Crystal & Symmetry & Method & Pressure coefficient of the highest-frequency mode [cm-1/GPa] & γ_i of the highest-frequency mode & min. Grüneisen γ (modes ≥ 50 cm-1) & K_0 [GPa] \\
\hline
NaLi2Sb & Fm-3m, #225 & DFT-r2SCAN & 12.1 & 1.25 & 1.25 & 31 \\
SrBi2O4 & C2/m, #12 & r2SCAN+rVV10 & 0.9 & 0.03 & -0.42 & 26 \\
Sr3SiO & Pnma & r2SCAN+rVV10 & 9.6 & 1.33 & -0.2 & 52 \\
CrB-type CaSi & - & DFT-r2SCAN & 8.5 & 1.26 & 1.03 & 57 \\
CaMgAu & Pnma, #62 & DFT-r2SCAN & 6.2 & 1.39 & 1.1 & 54 \\
A15 Ta3Sb & - & DFT-r2SCAN & 2.3 & 2.15 & 1.6 & 199 \\